First-principles data

SrRu2SiBi2 [P21/m, monoclinic] by r2SCAN -> mass density 8.58 g cm⁻³, energy relative to competing phases 83 meV/atom, cohesive energy 4.43 eV per atom, density of states at the Fermi energy 0.55 per eV per atom
Sr3P4 [Fdd2, orthorhombic], point defect Se_P, Wyckoff position 16b at (0.09, 0.17, 0.99) by r2SCAN+rVV10 with HSE06 band edges -> unpaired electron count at charge +1 0.00, unpaired electron count at charge 0 1, unpaired electron count at charge -1 0.00
ordered ScSi0.25Ge0.75 [P-1, triclinic], P-1 configuration, 50% heteroatomic pairs by TM (remark: doubtful: it includes the strain energy of another functional's geometry) -> formation enthalpy -0.93 eV per atom
K3SmHo2Te6 [C2/m, monoclinic] by r2SCAN+rVV10 (remark: 4f levels left out) -> hull distance 1 meV/atom, mass density 5.39 g cm⁻³, ΔHf (incl. SOC) -1.640 eV per atom
C6H6Li2O6 [C2/m, monoclinic] by HSE06 -> calculated Eg (direct) 2.43 eV, calculated band gap including spin-orbit coupling 2.41 eV
ZrF4 [C2/c, monoclinic] by r2SCAN -> highest LO frequency of the IR-active modes 690 1/cm
MgGeP2 [R3m, rhombohedral] by PET-MAD-S 1.6 (machine-learned potential) -> mean atomic volume 22.6 Å3/atom
DyPaNi2B8 [Pmc21, orthorhombic] by r2SCAN -> mean atomic volume 9.7 Å3/atom
ZnO(10-10)/Ti5Si3 interface by r2SCAN with HSE06 band edges (remark: this method failed its lab check) -> n-SBH -0.18 eV, p-SBH 2.68 eV
Mg2VNi3Bi3 [Cc, monoclinic] by r2SCAN shifted to the HSE06 gap -> index of refraction at 589 nm for light polarized 11° from the c-axis 3.06, index of refraction at 34° to the b-axis for a wavelength of 589 nm 3.37, index of refraction at 34° to the a-axis for a wavelength of 589 nm 3.41
MoS2/MoTeSe heterobilayer by r2SCAN+rVV10 with HSE06 band edges -> barrier height for electrons going from MoTeSe to MoS2 0.0223 eV
AgCuHgGeS4 [I-4, tetragonal], point defect V_Ag, in the growth environment that most promotes this defect by r2SCAN with HSE06 band edges -> ΔEf(q = 0) with the Fermi energy at the VBM 0.96 eV, ΔEf(q = -1) with the Fermi energy at the VBM 1.00 eV
Th3AuC [Cmcm, orthorhombic] by r2SCAN -> real part of the relative permittivity at 633 nm -9.8, imaginary dielectric function ε2(633 nm) 21
PdNiZnIn [F-43m, cubic] by vdW-DF-cx -> DOS within ~0.2 eV of EF 0.471 states/eV per atom, average band velocity magnitude at EF 7.418 10⁵ m/s
Hf9GeTe17 [P3m1, trigonal] by r2SCAN -> mean atomic volume 31.6 Å3/atom
BaMgMnS3 [Cmcm, orthorhombic] by r2SCAN -> heat capacity per unit mass at constant volume and 298 K 0.443 J/g·K